When CsNaI2 (P-3m1) is calculated with DFT-PBEsol, the cell volume V is 176.1 Å³, the number of formula units Z is 1 and the volume per atom is 44.03 Å³.

When CdHgZn2S4 (P-42m) is calculated with Stillinger-Weber (force field), the unit cell volume is 177.9 Å³ and the number of atoms in the cell is 8.

When TaNb2HfC4 (P3m1) is calculated with BEEF-vdW, the volume of the unit cell (8 atoms) is 109.9 Å³ and the volume per atom is 13.74 Å³.

When ordered Cd0.2Zn0.8S (R3m) is calculated with SevenNet-l3i5 (machine-learned potential), the unit cell volume (hexagonal axes) is 640.7 Å³ and the number of atoms in the cell is 30.

We ran r2SCAN+rVV10 on Bi16MoSb15Te48 (Cm) and found that its volume of the conventional unit cell is 5410 Å³, its number of atoms in the cell is 160 and its volume per atom is 33.81 Å³.

We ran DFT (r2SCAN) on W7Si14N28F (P-6) and found that its cell volume (Z = 1) is 538.5 Å³.

We ran r2SCAN+rVV10 on K5As4 (C2/m) and found that its unit cell volume is 565.7 Å³ and its number of atoms in the cell is 18.

We ran PET-OMat-S (machine-learned potential) on Sn2GeSTe2 (Cm) and found that its unit cell volume (12 atoms) is 348.4 Å³.